Simulation summary

K2Zn2BiAs [P-6m2] by r2SCAN+rVV10 -> energy above hull (E_hull) 53 meV atom⁻¹, E_coh 2.23 eV atom⁻¹, D(EF) 0.04 per eV per atom, band-structure Sommerfeld coefficient γ_band 0.60 mJ/(mol K²), volumetric mass density 4.66 g cm⁻³, formation energy per atom including spin-orbit coupling -0.418 eV atom⁻¹
orthorhombic Y₂TeO₆ [P2₁2₁2₁] by r2SCAN -> vibrational entropy at 50 K 9.0 J/(mol K), vibrational entropy at 100 K 38.7 J/(mol K), vibrational entropy at 200 K 107.1 J/(mol K), vibrational entropy at 298 K 167.4 J/(mol K), vibrational entropy at 600 K 300.6 J/(mol K), vibrational entropy at 1000 K 409.5 J/(mol K)
tetragonal AlTiGe [P4/nmm] by r2SCAN -> energy above hull (E_hull) 49 meV atom⁻¹, E_coh 4.50 eV atom⁻¹, D(EF) 0.49 per eV per atom, band-structure Sommerfeld coefficient γ_band 3.45 mJ/(mol K²), volumetric mass density 4.91 g cm⁻³
SrZrGe2O7 [C2] by r2SCAN -> vibrational entropy at 50 K 16 J/(mol K), vibrational entropy at 100 K 58 J/(mol K), vibrational entropy at 200 K 147 J/(mol K), vibrational entropy at 298 K 221 J/(mol K), vibrational entropy at 600 K 383 J/(mol K), vibrational entropy at 1000 K 515 J/(mol K)
monoclinic AuPt₂Ge₄ [C2/m] by r2SCAN -> energy above hull (E_hull) 60 meV atom⁻¹, E_coh 4.56 eV atom⁻¹, D(EF) 0.29 per eV per atom, band-structure Sommerfeld coefficient γ_band 4.76 mJ/(mol K²), volumetric mass density 11.28 g cm⁻³, formation energy per atom including spin-orbit coupling -0.223 eV atom⁻¹
orthorhombic CoAg₄ [Ibam], -0.75% uniaxial strain along [100] by PBEsol+DMFT -> electronic heat capacity coefficient 99.00 mJ/(mol K²)
rhombohedral Sc₂SI₂ [R3̄m] by r2SCAN+rVV10 -> energy above hull (E_hull) 0.0 meV atom⁻¹, E_coh 4.58 eV atom⁻¹, D(EF) 0.29 per eV per atom, band-structure Sommerfeld coefficient γ_band 3.35 mJ/(mol K²), volumetric mass density 4.78 g cm⁻³, formation energy per atom including spin-orbit coupling -1.692 eV atom⁻¹
tetragonal RhCaGe₃ [I4mm] by r2SCAN -> energy above hull (E_hull) 37 meV atom⁻¹, E_coh 4.40 eV atom⁻¹, D(EF) 0.33 per eV per atom, band-structure Sommerfeld coefficient γ_band 3.85 mJ/(mol K²), volumetric mass density 6.21 g cm⁻³
rhombohedral Sr₄Ba₃O₇ [R3̄m] by r2SCAN+rVV10, harmonic -> high-to-low edge ratio of the lowest-lying vibrational band gap at the r2SCAN level (1 if no gap opens) 1, zero-point energy EZP from r2SCAN phonons 36.8 meV atom⁻¹, entropy of lattice vibrations at 298 K at the r2SCAN level 427 J/(mol K)
hexagonal V₄C₂AsSe [P6̄m2] by PBEsol+DMFT -> electronic heat capacity coefficient 17.704 mJ/(mol K²)
rhombohedral Rh₂NiY₄ [R3̄m] by r2SCAN -> energy above hull (E_hull) 39 meV atom⁻¹, E_coh 5.19 eV atom⁻¹, D(EF) 0.47 per eV per atom, band-structure Sommerfeld coefficient γ_band 7.77 mJ/(mol K²), volumetric mass density 6.59 g cm⁻³
tetragonal AlBe₈Mn₁₆Si₂₃ [P4mm], double counting: fixed, bands: r2scan, kelvin: 600 by r2SCAN+DMFT at 600 K with a fixed double counting -> magnetic-ion contribution to the states at the poorer edge of the DMFT gap (0 if there is no gap or a wide band sets it) 0.00 %, electronic heat capacity coefficient by DMFT 48 mJ/(mol K²)